Task: estimate the r2SCAN+D3(BJ) result for a 2D sheet of CoMnS2 in P-4m2, no. 115 (layer number N = 1).
Answer: cleavage energy Ecl 0.4 J m⁻²